Within r²SCAN, monoclinic Rh3Ni2 in C2/m, no. 12 is found to have a density ρ of 11.20 g/cm3, an E_hull (compound itself excluded from the hull) of 47 meV per atom and a density of states at the Fermi level of 1.28 per eV per atom.